## Ga₈RhCo₄Mn₂ [P4/mmm, No. 123]
DFT (r2SCAN) results
magnetic moment: 4.03 μB/formula unit

## SnBaSb₂ [I4/mcm, No. 140]
r2SCAN+rVV10 results
magnetic moment: 0.00 μB/formula unit

## ZrCrP [Pnma]
DFT-PBE results
net magnetisation: 0.00 μB per formula unit

## VW₂Se₄Te₂ [P3m1, No. 156]
PBEsol+SOC results
net magnetic moment: 0.93 μB per formula unit

## ZnCo₂Mo [P4/mmm, No. 123]
DFT (r2SCAN) results
total spin moment: 0.00 μB per formula unit

## MnLiH₂F₆ [P1, No. 1]
r2SCAN+rVV10 results
total magnetic moment: 0.00 μB/formula unit

## RhTi₂ [I4/mmm, No. 139]
DFT-PBE results
magnetic moment per formula unit: 0.00 μB

## AgCsCl₃ [I4/mmm, No. 139]
r2SCAN+rVV10 results
net magnetic moment: 0.00 μB/formula unit

## PtIrCsSiAs [C222₁, No. 20]
DFT (r2SCAN) results
total spin moment: 0.00 μB per formula unit

## IrCo₂Ti₃ [P-3m1, No. 164]
DFT (r2SCAN) results
total spin moment per formula unit: 2.66 μB

## Al₂Co₈MoW [P3m1, No. 156]
DFT-PBEsol results
remark: another spin order may be lower
magnetic moment: 1.74 μB/formula unit

## Fe8Co2Ga [C2/m]
DFT (r2SCAN) results
total magnetic moment per formula unit: 24.88 μB

## γ′-Co₄N
DFT (r2SCAN) results
magnetic moment: 6.87 μB per formula unit

## Zr₂O₃ [P4₂/nmc, No. 137]
DFT-PBE results
net magnetic moment: 0.00 μB/formula unit

## Co₂SiO₄ [Fd-3m, No. 227]
AM05+U results
total magnetic moment: 6.00 μB per formula unit

## Ag2GeTe3 [Imm2]
r2SCAN+rVV10 results
net moment: 0.00 μB/formula unit